{"compound": "MnZrGe", "space_group": "No. 139", "system": "+0.75% uniaxial strain along [001]", "method": "GGA-PBEsol", "ΔE vs. the undeformed cell [meV per atom]": 0.480, "uniaxial tensile stress (negative in compression) [GPa]": 1.567}
{"compound": "TlKCl4(001) surface", "space_group": "No. 88", "system": "7.5 Å film", "method": "GGA-PBEsol", "surface energy σ [J m-2]": 0.08}
{"compound": "MnTiP2O8", "space_group": "No. 11", "system": "at 300 K", "method": "r2SCAN+U", "κL,a [W m-1 K-1]": 6.0, "lattice thermal conductivity along the b axis [W m-1 K-1]": 5.5, "κph ∥ c [W m-1 K-1]": 5.3}
{"compound": "ScTiAl6", "space_group": "P4/mmm", "method": "r²SCAN", "remark": "metallic, and in good metals electrons carry most of the heat", "κel at 300 K from the Wiedemann–Franz relation [W m-1 K-1]": 66, "bulk/shear modulus ratio": 1.34, "longitudinal speed of sound [km/s]": 7.98, "transverse sound velocity [km/s]": 4.88, "mean sound velocity vm [km/s]": 5.39, "Debye temperature TD [K]": 633, "theoretical minimum κL [W m-1 K-1]": 1.5}
{"compound": "Na5Pr4Si4O16F", "space_group": "I-4", "system": "Al on Si's site", "method": "HSE", "remark": "4f levels left out", "(0/−1) defect level above the top of the valence band [eV]": 1.19, "(0/−1) defect level below the bottom of the conduction band [eV]": 5.05}
{"compound": "Ba3SiSeS3O", "space_group": "No. 160", "method": "GGA-PBEsol", "remark": "doubtful: two programs disagree under PBEsol", "hole eff. mass (directional harmonic avg.) [m_0]": 1.085}
{"compound": "SnAlSe2", "space_group": "No. 140", "method": "HSE06+SOC", "thermopower of the undoped material at 300 K assuming DOS-proportional scattering [uV/K]": 29, "thermopower of the undoped material at 600 K assuming DOS-proportional scattering [uV/K]": 44, "thermopower of the undoped material at 900 K assuming DOS-proportional scattering [uV/K]": 57}
{"compound": "C3H2N2O3", "space_group": "No. 14", "method": "r2SCAN+rVV10", "shortest H–N distance [Å]": 1.03, "shortest C–O distance [Å]": 1.21}
{"compound": "Sn2GeSi", "space_group": "No. 5", "system": "+2.4% uniaxial strain along [100]", "method": "PET-OMat-S (machine-learned potential)", "mean atomic volume [Å^3/atom]": 28.9}
{"compound": "SnCuNi3Ca2Si", "space_group": "No. 156", "method": "GGA-PBEsol", "formation energy from the elements [eV atom⁻¹]": -0.37}
{"compound": "PbOsF6", "space_group": "R-3", "method": "r²SCAN", "remark": "doubtful: the run may have ended in a false, metastable or unconverged electronic or spin state", "lowest optical phonon frequency at Γ (imaginary shown as negative) [1/cm]": -1044}
{"compound": "Ag5Ca6", "space_group": "No. 71", "method": "r²SCAN", "Ca 3d PDOS at EF (states/eV/Ca atom)": 0.77, "Ag 4d PDOS at EF (states/eV/Ag atom)": 0.031}
{"compound": "Bi2CaO5", "space_group": "No. 61", "method": "r²SCAN", "zz component of the Ca electric-field-gradient tensor in its principal axis system [×10²¹ V/m²]": -2.11, "quadrupole asymmetry parameter for calcium": 0.58, "absolute value of the nuclear quadrupole coupling constant of calcium [MHz]": 2.08, "highest-frequency Ca NQR line [MHz]": 0.431}
{"compound": "Ge2TeSe", "space_group": "No. 160", "method": "r2SCAN+rVV10", "average Bader charge of Ge [e]": 0.51, "average Bader charge of Te [e]": -0.37, "average Bader charge of Se [e]": -0.66}
{"compound": "Zn3Pt4Ge4", "space_group": "No. 166", "method": "r²SCAN", "density [g/cm³]": 11.25, "energy relative to the most stable decomposition products [meV per atom]": 26, "cohesive energy Ec [eV atom⁻¹]": 4.28, "total DOS at the Fermi energy [per eV per atom]": 0.30}
{"compound": "RuSnS", "space_group": "No. 14", "method": "r²SCAN", "zz component of the Sn electric-field-gradient tensor in its principal axis system [×10²¹ V/m²]": 29.6, "quadrupole asymmetry parameter for tin": 0.25, "zz component of the Ru electric-field-gradient tensor in its principal axis system [×10²¹ V/m²]": 3.62, "quadrupole asymmetry parameter for ruthenium": 0.98, "absolute value of the nuclear quadrupole coupling constant of ruthenium [MHz]": 40.2, "highest-frequency Ru NQR line [MHz]": 10.7}
{"compound": "Al12FeMg16", "space_group": "No. 160", "method": "r²SCAN", "mean atomic volume [Å^3/atom]": 19.3}
{"compound": "CuMoHf", "space_group": "No. 129", "method": "r²SCAN", "density of electronic states g(E) within roughly 0.2 eV on either side of the Fermi level [states/eV per atom]": 0.425}
{"compound": "Co3Ru", "space_group": "P-6m2", "method": "r²SCAN", "thermal pressure slope ∂Pth/∂T along a at 300 K [MPa/K]": 8.8, "∂Pb/∂T at constant strain at 300 K [MPa/K]": 8.8, "c-axis thermal pressure coefficient at 300 K [MPa/K]": 11.3}
{"compound": "BaRhAsO6", "space_group": "P-31c", "method": "vdW-DF-C09", "magnetic moment [Bohr magnetons per atom]": 0.22}
{"compound": "Ag2GeO4", "space_group": "No. 70", "method": "HSE", "largest unsigned sphere-projected magnetic moment among silver sites [Bohr magnetons]": 0.49}
{"compound": "ZnAg5F8", "space_group": "No. 82", "method": "r²SCAN", "4d-projected electron count per Ag site in the occupied bands": 9.8, "Ag 4d-band center vs. VBM (occupied states) [eV]": -1.49, "3d-projected electron count per Zn site in the occupied bands": 9.9, "Zn 3d-band center vs. VBM (occupied states) [eV]": -4.47, "2p-projected electron count per F site in the occupied bands": 5.7, "F 2p-band center vs. VBM (occupied states) [eV]": -3.82}
{"compound": "ZrRhAu2", "space_group": "I-4m2", "method": "r²SCAN", "formation energy from the elements [eV atom⁻¹]": -0.62}
{"compound": "ZnPd2Ta", "space_group": "No. 123", "method": "r²SCAN", "Ta 5d PDOS at EF (states/eV/Ta atom)": 0.94, "Pd 4d PDOS at EF (states/eV/Pd atom)": 0.26, "Zn 3d PDOS at EF (states/eV/Zn atom)": 0.006}
{"compound": "Bi2FrCl7", "space_group": "No. 65", "method": "r2SCAN+rVV10", "6s-projected electron count per Bi site in the occupied bands": 2.0, "Bi 6s-band center vs. VBM (occupied states) [eV]": -9.26, "6p-projected electron count per Bi site in the occupied bands": 1.8, "3p-projected electron count per Cl site in the occupied bands": 5.5, "Cl 3p-band center vs. VBM (occupied states) [eV]": -1.89}
{"compound": "PdCa2O3", "space_group": "No. 71", "method": "r²SCAN", "shear modulus G [GPa]": 66.3, "Young modulus [GPa]": 169, "Poisson's ratio (μ)": 0.27, "density [g/cm³]": 4.95, "bulk modulus [GPa]": 116, "elastic anisotropy index Aᵁ": 2.6}
{"compound": "BeLiN", "space_group": "No. 14", "system": "at 600 K", "method": "r²SCAN", "median group velocity of heat-carrying phonons along the direction of lowest thermal conductivity [km/s]": 3.1, "median heat-carrier lifetime in the least thermally conductive direction [ps]": 1.8}
{"compound": "Bi4ZnMgCa2", "space_group": "No. 119", "method": "r2SCAN+rVV10", "intensity reflection coefficient at 450 nm [%]": 57, "intensity reflection coefficient at 550 nm [%]": 43, "intensity reflection coefficient at 633 nm [%]": 36, "intensity reflection coefficient at 650 nm [%]": 35}
{"compound": "Ga5PdMg", "space_group": "No. 123", "method": "r²SCAN", "400–700 nm absorption cross section per volume of a sphere in water in the small-particle limit [μm²/μm³]": 8.7, "700–1350 nm absorption cross section per volume of a sphere in water in the small-particle limit [μm²/μm³]": 2.1}
{"compound": "rhombohedral Bi2Te3", "system": "electrons in the conduction band", "method": "r2SCAN+SOC", "remark": "The undoped crystal's own electrons and holes change the coefficient by 10 μV/K or more up to 10¹⁹ per cm³ at 300 K, up to 10¹⁹ at 600 K and up to 10²⁰ at 900 K, and the second set's often at heavier doping and lower temperature too. Those values, of which some even have their sign reversed, hang on the gap, and on giving electrons and holes the same relaxation time. r2SCAN usually makes a gap too narrow. HSE06 gives these bands a gap of 0.09 eV", "Seebeck coefficient at 900 K and a carrier concentration of 1e+20 cm⁻³ [uV/K]": -97}
{"compound": "Co2GdGe2", "space_group": "No. 139", "method": "PBEsol+U", "remark": "not the ground state", "magnetic moment [Bohr magnetons per atom]": 1.44}
{"compound": "NpLaSr2O6", "space_group": "No. 14", "method": "r²SCAN", "valence-band hole effective mass at an angle of 20° to the reciprocal axis a* [m_0]": 16, "hole mass along the b-axis [m_0]": 20}